Computed values

| crystal | symmetry | system | theory | remark | result |
|---|---|---|---|---|---|
| rhombohedral K₄BeP₂ | R3̄m | Vac_Be, in the growth that favours it most | r2SCAN+rVV10 with HSE06 band edges | - | formation energy E_f of the defect with charge +2 for a Fermi level at the top of the valence band -0.30 eV; formation energy E_f of the defect with charge +1 for a Fermi level at the top of the valence band -0.20 eV; formation energy E_f of the defect with charge 0 for a Fermi level at the top of the valence band 0.80 eV; formation energy E_f of the defect with charge -1 for a Fermi level at the top of the valence band 2.75 eV; formation energy E_f of the defect with charge -2 for a Fermi level at the top of the valence band 5.00 eV |
| monoclinic Ti₃O₃N₂ | Cm | S_N, site 2a at 0.82 0 0.06, in equilibrium with the phases into which the crystal would decompose | r2SCAN with HSE06 band edges | further charges may be stable | formation energy E_f of the defect with charge 0 for a Fermi level at the top of the valence band 2.15 eV |
| rhombohedral KZn₂(BO₃)Cl₂ | R32 | S_Cl, in the growth that favours it most | r2SCAN with HSE06 band edges | - | formation energy E_f of the defect with charge 0 for a Fermi level at the top of the valence band 2.05 eV; formation energy E_f of the defect with charge -1 for a Fermi level at the top of the valence band 4.98 eV |
| monoclinic Mg₃TeSe₂ | Cc | F_Te, in the growth that favours it most | r2SCAN+rVV10 with HSE06 band edges | - | formation energy E_f of the defect with charge +1 for a Fermi level at the top of the valence band -0.27 eV; formation energy E_f of the defect with charge 0 for a Fermi level at the top of the valence band 2.17 eV; formation energy E_f of the defect with charge -1 for a Fermi level at the top of the valence band 4.86 eV |
| gallium monophosphide (GaP) | - | Vac_Ga, in the growth that favours it most | r2SCAN with HSE06 band edges | further charges may be stable | formation energy E_f of the defect with charge -3 for a Fermi level at the top of the valence band 6.49 eV |
| Sm2Ti2O5S2 | I4/mmm | O vacancy, site 8g at 0 0.5 0.1, in the growth that favours it most | r2SCAN with HSE06 band edges | further charges may be stable | formation energy E_f of the defect with charge +2 for a Fermi level at the top of the valence band -1.75 eV; formation energy E_f of the defect with charge 0 for a Fermi level at the top of the valence band 1.43 eV |
| monoclinic AsSe₂ | C2/m | Vac_Se, site 4i at 0.47 0 0.17, in the growth that favours it most | r2SCAN+rVV10 with HSE06 band edges | further charges may be stable; By its imaginary polar vibration the perfect crystal would distort at 0 K, and these numbers are for the undistorted form | formation energy E_f of the defect with charge 0 for a Fermi level at the top of the valence band 0.38 eV; formation energy E_f of the defect with charge -2 for a Fermi level at the top of the valence band 1.15 eV |
| monoclinic MgBe₂Te₃ | Cc | Hᵢ, in the growth that favours it most | r2SCAN+rVV10 with HSE06 band edges | - | formation energy E_f of the defect with charge +1 for a Fermi level at the top of the valence band 1.07 eV; formation energy E_f of the defect with charge -1 for a Fermi level at the top of the valence band 2.85 eV |
| orthorhombic bismuth metasilicate (Bi₂SiO₅) | Cmc2₁ | Pb_Bi, in the growth that favours it most | r2SCAN with HSE06 band edges | - | formation energy E_f of the defect with charge 0 for a Fermi level at the top of the valence band 1.23 eV; formation energy E_f of the defect with charge -1 for a Fermi level at the top of the valence band 2.33 eV |
| orthorhombic Mg₂(BO₃)F | Pnma | Fᵢ, in the growth that favours it most | r2SCAN with HSE06 band edges | further charges may be stable | formation energy E_f of the defect with charge +1 for a Fermi level at the top of the valence band 3.15 eV; formation energy E_f of the defect with charge 0 for a Fermi level at the top of the valence band 2.80 eV; formation energy E_f of the defect with charge -1 for a Fermi level at the top of the valence band 5.33 eV |
| tetragonal CuAlSnSe₄ | I4̄ | Al_Sn, in the growth that favours it most | r2SCAN+rVV10 with HSE06 band edges | - | formation energy E_f of the defect with charge 0 for a Fermi level at the top of the valence band 0.72 eV; formation energy E_f of the defect with charge -1 for a Fermi level at the top of the valence band 0.79 eV |
| tetragonal TbSF | P4/nmm | Sᵢ, in the growth that favours it most | r2SCAN with HSE06 band edges | - | formation energy E_f of the defect with charge +2 for a Fermi level at the top of the valence band 2.58 eV; formation energy E_f of the defect with charge +1 for a Fermi level at the top of the valence band 3.04 eV; formation energy E_f of the defect with charge 0 for a Fermi level at the top of the valence band 3.77 eV |